When Gd3Ni6Ga2 [Im-3m, #229] is calculated with DFT (r2SCAN), the ΔE_hull is 0.0 meV atom⁻¹, the cohesive energy of the solid is 4.63 eV atom⁻¹, the N(EF) is 0.37 per eV per atom, the γ_bare is 9.5 mJ/(mol K²) and the theoretical density is 9.13 g/cm3. When TiCo2Al5 [I4/mmm, #139] is calculated with DFT (r2SCAN), the ΔE_hull is 19 meV atom⁻¹, the cohesive energy of the solid is 4.48 eV atom⁻¹, the N(EF) is 0.47 per eV per atom, the γ_bare is 8.88 mJ/(mol K²) and the theoretical density is 4.62 g/cm3.